Simulation summary

We ran r2SCAN on the (210) B1 ZnO surface (top layer half a layer of ZnO, then ZnO) and found that its theoretical band gap at the surface is 1.13 eV. We ran r2SCAN+rVV10 on CsTlCu2Se2 (space group Cmcm) and found that its heat of formation is -0.54 eV/atom. When Co2Pt2Ni3 (space group R-3m) (under uniaxial strain of -3.6% in the [1-100] direction) is calculated with r2SCAN, the density of states N(E) averaged over approximately EF ± 0.2 eV is 0.995 states/eV per atom, the DOS spin polarization near EF is -70.03 %, the largest local magnetic moment (spin contribution) is 2.076 μ_B, the elastic strain energy is 15.09 meV/atom and the axial stress under uniaxial loading (tensile positive) is -10.33 GPa. We ran r2SCAN on Pb3Be3S2Se4 (space group Cm) (under uniaxial strain of -1.5% in the [010] direction) and found that its a-axis length is 15.27 angstrom, its b lattice parameter is 3.782 angstrom, its unit-cell edge length c is 10.37 angstrom, its theoretical density is 5.707 g/cm³, its average nearest-neighbor distance is 2.330 angstrom and its shortest Pb nearest-neighbour distance is 2.679 angstrom. When BeAg2SiTe4 (space group I-42m) is calculated with HSE06 (remark: without LO-TO splitting), the highest optical phonon frequency at Γ is 460 cm^-1. We ran PET-MAD-S 1.6+D3(BJ) (machine-learned potential) on LiGaS2 (space group I-42d) and found that its GH is 23.96 GPa, its VRH Young's modulus is 61.77 GPa, its elastic stiffness coefficient c11 is 68.96 GPa, its elastic stiffness coefficient c12 is 32.58 GPa, its elastic stiffness coefficient c13 is 42.09 GPa and its elastic stiffness coefficient c33 is 68.23 GPa. When BaAsF (space group Cmcm) is calculated with r2SCAN with spin–orbit coupling (remark: The undoped crystal's own electrons and holes change the coefficient by 10 μV/K or more up to 10²⁰ per cm³ at 300 K, up to 10²¹ at 600 K and up to 10²¹ at 900 K, and the second set's often at heavier doping and lower temperature too. Those values, of which some even have their sign reversed, hang on the overlap, and on giving electrons and holes the same relaxation time. r2SCAN can close a real gap. HSE06 gives these bands no gap), the Seebeck coefficient at zero doping and 300 K with 1/τ(E) ∝ DOS(E) is -9 μV/K, the Seebeck coefficient at zero doping and 600 K with 1/τ(E) ∝ DOS(E) is -15 μV/K and the Seebeck coefficient at zero doping and 900 K with 1/τ(E) ∝ DOS(E) is -21 μV/K. We ran r2SCAN on BiVO4 (space group Pbcn) and found that its energy of the self-trapped hole level above the valence band maximum is 1.41 eV and its stabilisation energy of the self-trapped hole relative to the delocalised hole is 0.15 eV. We ran r2SCAN+rVV10 on K2TeS4 (space group C2/m) and found that its theoretical Eg^dir (with SOC) is 1.85 eV. When Zr4AuInN2 (space group P-6m2) is calculated with r2SCAN, the C_abs/V of a small sphere in water (400–700 nm) is 16 μm²/μm³ and the C_abs/V of a small sphere in water (700–1350 nm) is 4.1 μm²/μm³. When the (0001) Cs3Cr2Cl9 surface (space group P6_3/mmc) (top layer Cs, then 3 Cl) is calculated with r2SCAN+U+rVV10, the specific surface energy is 0.19 J m-2. We ran r2SCAN on LaNiAuGe2 (space group I-4m2) and found that its average volume per atom is 19.1 Å³ per atom. We ran r2SCAN on the (10-11) surface of GaSiO3 (space group P-31m) and found that its surface ionization potential is 7.19 eV. When TaRh2Zn (space group I4/mmm) is calculated with r2SCAN, the intrinsic resistivity at 300 K is 13.0 micro-ohm cm. When C10H9O3N2Cl·H2O (space group P1) is calculated with HSE06, the theoretical Eg (direct) is 3.78 eV and the theoretical E_gap with SO coupling is 3.78 eV. We ran SOGGA on K2HgSiTe4 (space group P4_2/mcm) (P-42m atomic arrangement with 0% mixed pairs) and found that its average volume per atom is 29.9 Å³ per atom.